orthorhombic HfZr2O in Pnna by r²SCAN → volume 17.8 Å3/atom
orthorhombic HfZrCoCu in Amm2 by r²SCAN + SOC → cobalt orbital moment m_orb for S ∥ c 0.058 μB
orthorhombic CuHfSnO5 in Cmc21 by r²SCAN+rVV10 → formation energy per atom -2.22 eV per atom
orthorhombic SrLi2Cu in Cmcm by PET-OMat-S (machine-learned potential) → arithmetic mean of the Voigt and Reuss shear moduli 13.03 GPa, VRH Young's modulus 32.73 GPa, VRH Poisson's ratio 0.256, polycrystalline longitudinal sound velocity 3.727 km/s, transverse elastic wave velocity in the polycrystal 2.134 km/s, elastic-constant Debye temperature TD 244.9 K
tetragonal barium iron tantalate in P4/mmm, +0.8% biaxial strain in the (001) plane by HSE06 (remark: not the ground state) → maximum local spin moment 4.240 μB
monoclinic RaSe2F10 in C2/c by r²SCAN+rVV10 → mean atoms-in-molecules (AIM) charge on Ra 1.82 e, mean atoms-in-molecules (AIM) charge on Se 2.45 e, mean atoms-in-molecules (AIM) charge on F -0.67 e
m-hafnium oxide, Y_Hf–Al_Hf by HSE06 (remark: the host may rearrange around Al_Hf–Y_Hf(0); the host may rearrange around Al_Hf(+1); the host may rearrange around Y_Hf(+1)) → E_bind (energy cost of separating the pair) for Fermi level at the host's own trapped hole's level 1.19 eV
Pd5AuAs in P4/mmm by r²SCAN → DOS(EF) 0.43 per eV per atom